r2SCAN+rVV10 run on monoclinic Hf3 Sc1 Se8 [C2/m] finished: computed single-layer band gap = 0.00 eV
TPSS run on rock-salt potassium bromide [Fm-3m] finished: computed band gap = 4.9 eV; vs expt.: band gap = 7.3 eV (300 K)